DFT results

PET-MAD-S 1.6 (machine-learned potential) predicts that orthorhombic Ta₃TiW₄ (No. 65) has a bulk modulus K of 188 GPa.
r2SCAN with HSE06 band edges predicts that a vacancy on the Te sublattice in cubic IrSbTe (No. 198) (remark: further charges may be stable) has a zero-phonon transition energy for electron capture by the q = +1 defect of 0.71 eV, a Franck–Condon relaxation energy on electron trapping by the +1 charge state of 0.13 eV, an average vibrational quantum for electron capture by a centre of charge +1 of 11 meV, a HR factor S, lower limit (e⁻ capture, charge state +1) of 12.1, a classical barrier for electron capture by multiphonon emission at a center of charge +1 of 0.67 eV and a luminescence band maximum for radiative capture of an electron by the defect with charge +1 of 0.59 eV.
HSE06 gives trigonal CuMn₂F₉ (No. 164) a maximum magnitude of the atomic-sphere moment μ(Mn) of 3.03 Bohr magnetons and a maximum magnitude of the atomic-sphere moment μ(Cu) of 0.92 Bohr magnetons.
r2SCAN predicts that monoclinic Ca₂NiZn₂ (No. 12) has an energy width ΔE of the hyperbolic window of 0.00 eV and a ⟨ε2^inter⟩ (800–2500 nm) of 36.
r2SCAN shifted to the HSE06 gap predicts that Ba2GdCu5S6 (C2/m) has a calculated onset–gap separation (E_onset − E_gap) of 0.57 eV, a direct absorption onset at α = 10 μm⁻¹ of 2.97 eV, a direct absorption coefficient at 589 nm of 0.14 per μm and a theoretical maximum power conversion efficiency of a 0.5 μm thick solar cell from direct absorption of 12.1 %.
r2SCAN+rVV10 gives Pm-3m LaSn3(110) on Pm-3m HoTl(110) an interfacial work of separation of 1.68 J/m2, a minimum interfacial distance of 3.03 Å and a contact potential difference of 0.46 eV.
HSE06 gives a neutral Cd interstitial in rhombohedral Cd₅HgSSe₅ (No. 146) (supercell size: 24 atoms, reference: pure elements) (remark: doubtful: it includes the strain energy of another functional's geometry) a defect formation energy of 0.90 eV.
r2SCAN predicts that a neutral Cd vacancy in CdZnSi2As4 (I-4) (Cd-rich) has an unrelaxed formation energy E_f of 2.96 eV and a change in total magnetization of 0.0 Bohr magnetons.
r2SCAN shifted to the HSE06 gap predicts that wadeite-type K₂HfSi₃O₉ has a long-wavelength refractive index of 1.62, a high-frequency dielectric constant ε∞ of 2.62, a 589 nm refractive index of 1.63, an optical birefringence (λ → ∞) of 0.021, a Δn(589 nm) of 0.023 and a Vd of 66.
r2SCAN gives monoclinic PrP₅ (No. 11) (T = 300 K) an a-axis lattice thermal conductivity of a single 100 nm grain of 2.7 W/(m K), a lattice thermal conductivity along the b axis within a single 100 nm grain of 4.8 W/(m K) and a c-axis lattice thermal conductivity of a single 100 nm grain of 3.6 W/(m K).
PET-OMAD-S+D3(BJ) (machine-learned potential) gives monoclinic SnBrI₃ (No. 4) (remark: without LO-TO splitting) an ω_max(Γ) of 253 cm⁻¹.
r2SCAN gives tetragonal ScPt₂Ga (No. 123) a c33 of 337.8 GPa, a c44 of 44.50 GPa, a polycrystalline Poisson's ratio ν (Hill average) of 0.361, a longitudinal sound velocity vl (polycrystalline) of 4.265 km s⁻¹, an aggregate shear-wave velocity VS of 1.990 km s⁻¹ and a Debye temperature ΘD from the average sound velocity of 263.1 K.
r2SCAN gives hexagonal K₃Ta₃Si₂O₁₃ (No. 189) a ratio of bulk to shear moduli (K/G) of 1.43, a speed of sound (longitudinal) of 6.42 km s⁻¹, a shear wave velocity of 3.86 km s⁻¹, a vm of 4.27 km s⁻¹, a characteristic Debye temperature Θ of 537 K and a minimum lattice thermal conductivity κ_min of 1.4 W/(m K).
r2SCAN+rVV10 predicts that Tl8USe6 (R-3) has a Se-site Vzz of 6.95 ×10²¹ V/m² and an electric field gradient asymmetry η at the selenium nucleus of 0.92.
r2SCAN gives monoclinic CaAu₁₁Ga (No. 12) an electronic density of states at the Fermi level N(EF) of 0.26 per eV per atom.
r2SCAN + spin-orbit coupling predicts that hole carriers in tetragonal BaMg₂Sn₂ (No. 129) (remark: The undoped crystal's own electrons and holes change the coefficient by 10 μV/K or more up to 10²¹ per cm³ at 300 K, up to 10²¹ at 600 K and up to 10²¹ at 900 K, and the second set's often at heavier doping and lower temperature too. Those values, of which some even have their sign reversed, hang on the overlap, and on giving electrons and holes the same relaxation time. r2SCAN can close a real gap. HSE06 gives these bands no gap) has a thermopower at 900 K for a doping level of 1e+18 cm⁻³ of -1 μV/K and a thermopower at 900 K for a doping level of 1e+19 cm⁻³ of -1 μV/K.